## HgTiHf (P4/nmm)
PBEsol results
cell volume: 116.0 Å³
number of atoms in the cell: 6

## body-centered tetragonal indium metal
PET-OMat-S (machine-learned potential) results
volume of the unit cell (2 atoms): 55.02 Å³

## MnCo$_{3}$Fe$_{4}$ (Pmmm)
PBEsol results
remark: doubtful
volume of the unit cell (8 atoms): 82.44 Å³

## Ca2TaSnO6 (P4/mmm)
PBE results
volume of the unit cell (Z = 1): 141.8 Å³

## β-OsP4 (P-1)
HSE06 results
conventional cell volume: 231.8 Å³
number of atoms in the cell: 15

## PbH$_{3}$Br (Cmc2$_{1}$)
MACE-MPA-0+D3(BJ) (machine-learned potential) results
remark: doubtful: it relaxed to a cell whose proportions differ from the given one's by over 8%
cell volume V (Z = 4): 432.6 Å³

## AuPt$_{5}$Hf$_{2}$ (P-62m)
r2SCAN results
unit cell volume (24 atoms): 393.1 Å³

## Na3HI2 (C2/c)
r2SCAN+rVV10 results
unit-cell volume: 1303 Å³
number of formula units Z: 8
volume per atom: 27.15 Å³

## Co$_{8}$AgNiPt$_{2}$ (P2/m)
PBEsol results
cell volume V (12 atoms): 142.2 Å³
volume per atom: 11.85 Å³

## SnPtY (P4/nmm)
r2SCAN results
volume of the conventional unit cell (6 atoms): 135.4 Å³

## Ga$_{5}$As$_{4}$Sb (Imm2)
MS-B86bl results
unit cell volume: 487.9 Å³
number of formula units Z: 2

## GaZn$_{3}$Li$_{4}$ (P-4m2)
r2SCAN results
conventional cell volume (8 atoms): 113.5 Å³